DFT-r2SCAN gives La2NiRh3Ge4 (P-4m2) an E_form of -0.84 eV/atom.
PBEsol+DMFT gives NaRhS2 (P-3m1) (-1% uniaxial strain along [11-20]) a maximum dynamically screened moment of a d shell in the paramagnetic state of 0.019 μ_B and a maximum equal-time d-shell moment of 1.158 μ_B.
r²SCAN with HSE06 band edges gives SrLa2S2F4 (I4/mmm) (remark: only lower bounds) a p-type pinning level above the valence band edge of 0.80 eV and an n-type doping limit below the CBM of -0.48 eV.
r²SCAN+rVV10 gives face-centered cubic Pt(111) on top of hexagonal YSi2(11-20), fit 4 a work of separation W_sep of 3.84 J/m^2, a minimum distance across the interface d_min of 2.32 angstrom and a contact potential difference of 1.99 eV.
r²SCAN+U+rVV10 predicts that the strontium manganese indium chloride SrMnInCl5 (C2/c) has a hole effective mass along [101] of 3.9 m0, a hole eff. mass (b direction) of 5.4 m0 and a hole effective mass at 4° from [10−1] of 17 m0.
r²SCAN+rVV10 predicts that CuZn(110) on Sn-ended SrSnO3(010) (orthorhombic perovskite structure) (remark: this method failed a lab check: a work of adhesion's change between two substrates) has a work of separation W_sep of 1.53 J/m^2, an adhesion energy W_ad (capped at twice the metal's surface energy) of 1.53 J/m^2 and a Young–Dupré contact angle of 93 °.
DFT-PBEsol predicts that the calcium manganese tungsten oxide CaMnWO6 (P312) has an incompressibility of 114 GPa.
DFT-r2SCAN predicts that Pr2Ti3O8Cl2 (Pbcn) (remark: 4f levels left out) has a distance to the convex hull of 0.0 meV per atom and a crystal density of 4.74 g/cm³.
r²SCAN+rVV10 gives tetragonal Ba2ZrO4(110) on top of TiO2(110) (P4_2/mnm), fit 2 a work of separation W_sep of 1.58 J/m^2, a minimum distance across the interface d_min of 1.80 angstrom and an interfacial dipole shift of -1.46 eV.
r²SCAN+rVV10 gives the interface between Ir(001) and GaN(10−10) (wurtzite structure) an interlayer distance at the interface of 1.84 angstrom.
rVV10 gives ZrPt2S2Te4 (P3m1) (+1.5% biaxial strain parallel to (0001)) an atomic volume of 25.4 Å3/atom.
DFT-r2SCAN gives intermetallic Zr2PdBe2 (P4/mbm) a partial DOS of Zr 4d states at E_F per eV and Zr atom of 0.93 and a partial DOS of Pd 4d states at E_F per eV and Pd atom of 0.21.